Computed values

- ordered In₀.₇₅Al₀.₂₅As₀.₅P₀.₅ in Fmm2, orthorhombic: PET-OMAD-S (machine-learned potential) bulk modulus 62 GPa
- VLiS₂ in R3m, rhombohedral: GGA-PBEsol bulk modulus 86 GPa
- Co₂CsP₂ in I4/mmm, tetragonal: r²SCAN bulk modulus 62 GPa
- Be₃(AsO₄)₂·2H₂O in C2/c, monoclinic: r²SCAN bulk modulus 47 GPa